Computed values

CsRbSe2SnTe (space group C2/m, No. 12) | r²SCAN+rVV10 | cesium electric field gradient (Vzz) 6.03 ×10²¹ V/m² | asymmetry parameter η of the Cs EFG tensor 0.45 | Cs quadrupolar coupling constant CQ (absolute value) 0.500 MHz | max. NQR freq. (Cs) 0.105 MHz | rubidium electric field gradient (Vzz) -1.62 ×10²¹ V/m² | asymmetry parameter η of the Rb EFG tensor 0.82
Au2Nb3Ta4 (space group C2/m, No. 12) | r2SCAN (remark: metallic, and in good metals electrons carry most of the heat) | Pugh ratio (K/G) 3.09 | longitudinal acoustic velocity 4.40 km s⁻¹ | S-wave velocity VS 2.09 km s⁻¹ | average sound velocity 2.36 km s⁻¹ | Debye temp. 269 K | lower limit of lattice thermal conductivity 0.70 W/m-K
IrRu2 (space group Pnma, No. 62) | r2SCAN | imaginary part of the interband dielectric function at 3 eV 31 | imaginary part of the interband dielectric function at 5 eV 8.6
Ag3Ni2O6Rh (space group C2/m, No. 12) | r²SCAN+U | ρλ along the worst axis 44.8 ×10⁻¹⁶ Ω m² | transport spin polarization 100 %
amorphous Ta2Zr2O9 on GaN | dielectric-dependent PBE0 (remark: a learned potential made the glass) | theoretical Eg of the dielectric 5.555 eV
F6PdSi (space group R-3, No. 148) | r²SCAN shifted to the HSE06 gap | long-wavelength limit of the optical refractive index n∞ 1.52 | electronic contribution to the dielectric constant 2.32 | refractive index at 589 nm 1.54 | Δn(λ → ∞) 0.006 | double refraction for 589 nm light 0.007 | Abbe coefficient 53
tetragonal AsFeLaO | r2SCAN | La c-axis RMS displacement at 298 K 0.082 Å | square root of the mean-square displacement (MSD) of La along an axis normal to c at 298 K 0.072 Å | Fe c-axis RMS displacement at 298 K 0.090 Å | square root of the mean-square displacement (MSD) of Fe along an axis normal to c at 298 K 0.090 Å | As c-axis RMS displacement at 298 K 0.089 Å | square root of the mean-square displacement (MSD) of As along an axis normal to c at 298 K 0.085 Å
TaW2 (space group Fmmm, No. 69) | r2SCAN | Ta 5d contribution to N(EF) in states per eV per Ta atom 0.38 | W 5d contribution to N(EF) in states per eV per W atom 0.29